| Crystal | Space group | Method | Plasma frequency [eV] | Rms Fermi velocity [×10⁵ m/s] | Resistivity times mean free path [×10⁻¹⁶ Ω m²] | Lowest plasma frequency [eV] | Highest plasma frequency [eV] | Resistivity times mean free path along best axis [×10⁻¹⁶ Ω m²] |
|---|---|---|---|---|---|---|---|---|
| La3Ni7Ga4 | C2/m | r²SCAN | 3.06 | 3.35 | 19.1 | 2.19 | 3.86 | 12.1 |
| CaScPt | Pnma | r²SCAN | 2.28 | 2.31 | 23.9 | 1.92 | 2.46 | 21.3 |
| La2Fe5Si4 | Fmmm | r²SCAN | 1.74 | 2.58 | 45.8 | 1.58 | 2.01 | 33.5 |
| La3HfBi5 | P63/mcm | r2SCAN+rVV10 | 2.96 | 5.34 | 38.5 | 1.68 | 4.54 | 19.7 |
| TaNiP2 | Pnma | r²SCAN | 2.86 | 4.07 | 26.0 | 2.39 | 3.22 | 21.8 |
| Mg6PtCu2 | Immm | r²SCAN | 4.80 | 6.45 | 15.0 | 4.47 | 5.06 | 14.2 |
| Nb5PdAu4 | P4/mmm | r²SCAN | 6.31 | 6.05 | 8.05 | 4.91 | 6.91 | 6.41 |
| YRuRhGa2 | I-4m2 | r²SCAN | 2.39 | 4.03 | 36.8 | 1.94 | 2.58 | 30.6 |